Simulation summary

- Zr2MnAu in P4/mmm, no. 123: r²SCAN formation energy -0.32 eV per atom
- HfNb3O8 in R-3m, -1% biaxial strain in the (0001) plane: PET-OMAD-S (machine-learned potential) energy relative to the unstrained cell 2.082 meV/atom, mean in-plane stress, positive in tension -3.348 GPa